Co2Ni2GeSi (P4mm, tetragonal) was studied in r²SCAN (remark: doubtful), where its unit cell volume (6 atoms) equals 69.36 Å³ and its volume per atom equals 11.56 Å³.